formula; space group; theory; result
monoclinic MgNaO2Rb; #15; SevenNet-l3i5 (machine-learned potential); "volume of the conventional unit cell 331.0 Å³; number of formula units Z 4"
monoclinic Hf2O6Te; #14; r2SCAN+rVV10; "unit cell volume 899.3 Å³; number of formula units Z 8"
orthorhombic Au2CuNi; #47; vdW-DF2; "unit cell volume 65.66 Å³; number of formula units Z 1; volume per atom 16.41 Å³"
monoclinic C4LaMn4; #8; DFT-r2SCAN; "unit cell volume 209.0 Å³; number of formula units Z 2"